Simulation summary

DFT-HSE06 gives the (001) surface of Ba1 O3 Ti1 in No. 15 (5.9 Å thick layer) a mean distance to the closest neighbouring atom of 1.933 Å, a slab thickness d between the centres of the outermost atoms of 5.340 Å and a shortest interatomic distance of 1.706 Å.
DFT-HSE06 predicts that Cd3 Se1 Sn1 Te3 in No. 38 (sheared by +3% between the [100] and [010] axes) has a mean distance to the closest neighbouring atom of 2.810 Å, a shortest center-to-vertex distance in the Cd coordination polyhedron of 2.695 Å and a distance from cadmium to the furthest atom in its first coordination sphere of 2.987 Å.
DFT-HSE06 gives Ca5Bi2O2 in P4/mmm (+3.6% biaxial strain in the (001) plane, other dimensions held) a mean distance to the closest neighbouring atom of 2.621 Å, a shortest center-to-vertex distance in the Ca coordination polyhedron of 2.258 Å and a distance from calcium to the furthest atom in its first coordination sphere of 2.509 Å.
r2SCAN+D3(BJ) predicts that Hf3 S2 Se3 Te1 in No. 8 (same cell size and shape as Mo3S2Se3Te) has a mean distance to the closest neighbouring atom of 2.528 Å and a ⟨d⟩ from the Hf site to its 6 NNs of 2.603 Å.
DFT-r2SCAN gives ordered In0.8Ga0.2As0.8Sb0.2 in No. 160 (same cell size and shape as In4GaP4Sb) a mean distance to the closest neighbouring atom of 2.542 Å and a ⟨d⟩ from the As site to its 4 NNs of 2.551 Å.
DFT-r2SCAN gives the (001) surface of N1 Nb1 Ta1 in No. 11 (10.8 Å thick layer) a mean distance to the closest neighbouring atom of 2.129 Å, a slab thickness d between the centres of the outermost atoms of 9.372 Å and a shortest interatomic distance of 2.072 Å.
r2SCAN+D3(BJ) predicts that a sheet of BiSb5Se6Te3 in Cm (1 layer) has a mean distance to the closest neighbouring atom of 2.860 Å, a thickness excluding van der Waals radii of 7.199 Å, a lattice parameter a of 4.112 Å and a b-axis length of 21.41 Å.
DFT-r2SCAN gives Cu1 In1 Zn1 in No. 216 (same cell size and shape as PtZnIn) a mean distance to the closest neighbouring atom of 2.673 Å and a ⟨d⟩ from the Cu site to its 8 NNs of 2.673 Å.
DFT-r2SCAN predicts that Ba2 Br3 H3 O3 Sr1 in No. 146 (ε = +2% along [11-20], all other strain components zero) has a mean distance to the closest neighbouring atom of 1.846 Å, a shortest center-to-vertex distance in the O coordination polyhedron of 0.967 Å and a distance from oxygen to the furthest atom in its first coordination sphere of 0.967 Å.
DFT-r2SCAN gives a nanosheet of Hf1 S2 Se2 Ta1 (biaxial in-plane strain ε = +4.8%) a mean distance to the closest neighbouring atom of 2.562 Å, a thickness excluding van der Waals radii of 3.139 Å, a shortest center-to-vertex distance in the Hf coordination polyhedron of 2.573 Å and a distance from hafnium to the furthest atom in its first coordination sphere of 2.704 Å.
DFT-PBEsol predicts that As2 Se4 Sn1 Te1 in No. 1 (same cell size and shape as Sb2SnTeSe4) has a mean distance to the closest neighbouring atom of 2.485 Å and a ⟨d⟩ from the As site to its 3 NNs of 2.515 Å.
DFT-PBEsol gives the (111) surface of L12 ZrAl3 in No. 221 (9.4 Å thick layer) a mean distance to the closest neighbouring atom of 2.816 Å, a slab thickness d between the centres of the outermost atoms of 7.429 Å and a shortest interatomic distance of 2.772 Å.